DFT results

## AgTiB (Cmcm, orthorhombic)
PBEsol results
lowest optical phonon at the zone centre (negative if imaginary): 150.2 cm⁻¹

## A15 SnV3, +1% (001) biaxial strain
CHGNet 0.3.0 (machine-learned potential) results
lowest optical phonon at the zone centre (negative if imaginary): 78.12 cm⁻¹

## SnGeBi2S5 (R3m, rhombohedral)
r2SCAN+rVV10 results
remark: doubtful: differences from other cells or methods may come from unequal k-meshes, smearings or other settings
lowest optical phonon at the zone centre (negative if imaginary): 28.30 cm⁻¹

## Al2SrSe4 (I422, tetragonal)
PET-OMat-S+D3(BJ) (machine-learned potential) results
lowest optical phonon at the zone centre (negative if imaginary): 39.12 cm⁻¹
mean lattice thermal conductivity at 300 K: 2.292 W/(m K)
lattice thermal conductivity across the c axis at 300 K: 1.402 W/(m K)
lattice thermal conductivity along the c axis at 300 K: 4.071 W/(m K)
mean lattice thermal conductivity at 300 K with a single isotope of each element: 2.328 W/(m K)

## ZnNiAgSr (R3m, rhombohedral)
MACE-MPA-0 (machine-learned potential) results
lowest optical phonon at the zone centre (negative if imaginary): 49.93 cm⁻¹

## AlZn3 (I4/mmm, tetragonal)
r2SCAN+rVV10 results
lowest optical phonon at the zone centre (negative if imaginary): 120.5 cm⁻¹

## PbK2GeBr6 (R3, rhombohedral), external pressure of 1.5 GPa
PET-MAD-S 1.6 (machine-learned potential) results
lowest optical phonon at the zone centre (negative if imaginary): 28.99 cm⁻¹

## NbPd (P4/nmm)
PET-OMat-S (machine-learned potential) results
lowest optical phonon at the zone centre (negative if imaginary): 132.2 cm⁻¹